Simulation summary

Compound; Symmetry; Theory; Result
Ag₃Al₂GaS₆; P31m, trigonal; HSE; conventional cell volume (12 atoms) 223.1 Å³
2H-CuAlO2; P63/mmc; PET-OMat-S (machine-learned potential); "cell volume V 81.59 Å³; number of atoms in the cell 8; volume per atom 10.20 Å³"